Simulation summary

AsCaMn2O4 (C2, monoclinic) by r2SCAN+U => formation energy -1.99 eV atom⁻¹
Zr6BAs2 (P-62m) by DFT-r2SCAN => formation energy -0.89 eV atom⁻¹